Simulation summary

BaPbZn2F8 [I-4] / r²SCAN / conduction-band effective mass parallel to the ab plane: 0.76 m_0 / electron effective mass along c: 0.95 m_0
SrAg2Ge2 [I4/mmm] / r²SCAN / reflectance dip wavelength: 630 nm / reflectance R(λ_dip): 33 %